DFT results

We ran DFT-PBEsol on Ba2Li2CoO2Se2 (I4/mmm) and found that its polycrystalline shear wave velocity is 2.637 km/s and its θ_D from elastic constants is 331.9 K.